At the r2SCAN+SOC level, CrCo2Ir (Amm2) shows a magnetic anisotropy constant K of 3.29 MJ/m³, a magnetocrystalline anisotropy (MCA) of 0.34 meV per magnetic atom, an anisotropy field of 39 T, a magnetic hardness parameter √(K/(μ₀M_s²)) of 9.57, an upper bound on (BH)_max of 9 kJ/m³ and a μ₀M_spin of 0.21 T.

At the r2SCAN+SOC level, PtRh6Fe2 (C2/m) shows a magnetic anisotropy constant K of 0.090 MJ/m³ and a magnetocrystalline anisotropy (MCA) of 0.035 meV per magnetic atom.

According to r2SCAN+SOC, GaFe4Ta3 (R-3m) has a magnetic anisotropy constant K of 2.70 MJ/m³ and a magnetocrystalline anisotropy (MCA) of 0.46 meV per magnetic atom.

According to r2SCAN+SOC, Ti2MnSr3O9 (P-3m1) has a magnetic anisotropy constant K of 0.0012 MJ/m³ and a magnetocrystalline anisotropy (MCA) of 0.0013 meV per magnetic atom.

At the r2SCAN+SOC level, CsRuP2O8 (P-3) shows a magnetic anisotropy constant K of 0.72 MJ/m³ and a magnetocrystalline anisotropy (MCA) of 0.84 meV per magnetic atom.

At the r2SCAN+SOC level, YCo2Cu (R3m) shows a magnetic anisotropy constant K of -1.22 MJ/m³, a magnetocrystalline anisotropy (MCA) of -0.25 meV per magnetic atom and a μ₀M_spin of 0.47 T.

According to r2SCAN+SOC, VCa3Cl8 (R-3m) has a magnetic anisotropy constant K of 0.013 MJ/m³ and a magnetocrystalline anisotropy (MCA) of 0.025 meV per magnetic atom.

At the r2SCAN+SOC level, Mn2ThGe2 (I4/mmm) shows a magnetic anisotropy constant K of 1.99 MJ/m³ and a magnetocrystalline anisotropy (MCA) of 0.59 meV per magnetic atom.

According to r2SCAN+SOC, V2Pt9Zn (P4/mmm) has a magnetic anisotropy constant K of 2.38 MJ/m³ and a magnetocrystalline anisotropy (MCA) of 1.3 meV per magnetic atom.

At the r2SCAN+SOC level, Nb2F13 (P-1) shows a magnetic anisotropy constant K of 0.010 MJ/m³, a magnetocrystalline anisotropy (MCA) of 0.013 meV per magnetic atom and a μ₀M_spin of 0.06 T.

At the r2SCAN+SOC level, Ag2Pt5Ni (I4/mmm) shows a magnetic anisotropy constant K of -2.12 MJ/m³, a magnetocrystalline anisotropy (MCA) of -1.6 meV per magnetic atom and a μ₀M_spin of 0.17 T.